First-principles data

HSE06+D3 gives 1T-vanadium diselenide (remark: in the listed cell's axes, as a mean over any domains of the calculated C2/m structure) a C11 of 137 GPa, a C12 of 40.5 GPa, a C13 of 27.9 GPa, a C33 of 53.2 GPa, a C44 of 32.9 GPa and a C66 of 48.4 GPa. HSEsol gives AgCuSn₂ [P4/mmm, no. 123] a C11 of 115.6 GPa, a C12 of 60.12 GPa, a C13 of 61.32 GPa, a C33 of 113.1 GPa and a C44 of -7.59 GPa. PBEsol gives CdSiN₂ [R3̄m, no. 166] (remark: doubtful: the cell is unstable against strain in DFT) a C11 of 100.5 GPa, a C12 of 53.35 GPa, a C13 of 77.12 GPa, a C33 of 263.2 GPa and a C44 of -28.16 GPa. PET-OMat-S (machine-learned potential) predicts that W₃Co₄Ag [P3m1, no. 156] has a C11 of 230.8 GPa, a C12 of 234.6 GPa, a C13 of 115.3 GPa, a C33 of 307.9 GPa and a C44 of 20.69 GPa.